Computed values

Formula  Space group  Functional  m_h* along the lightest direction [m0]  m_h* along the heaviest direction [m0]  Splitting between the top two valence bands at the VBM [eV]  Closest approach in energy of the next band to the lowest conduction band in the vicinity of the CBM [eV]  Minimum splitting between the top two valence bands near the VBM [eV]
cristobalite-type boron arsenate  No. 82  a calculation of effective masses (r2SCAN on HSE06's structure, without spin-orbit coupling)  2.59  3.55  0.30  3.00  0.00